Within r2SCAN+DMFT at 600 K with no U on the anions, LaTi4N6 [Cmcm] is found to have a ∫σ_DMFT(ω)dω/∫σ_band(ω)dω for ħω below 0.5 eV of 95 %, a DMFT-calculated visible light transmission (VLT) through a 10 nm metal layer of 60 %, a flat-surface solar absorptivity calculated by DMFT of 67.1 %, a DMFT-calculated linear absorption coefficient for 5000 nm light of 22.2 per μm, a reflectivity at 5000 nm (DMFT) of 78 % and an Eg from paramagnetic DMFT optics of 0.0 eV.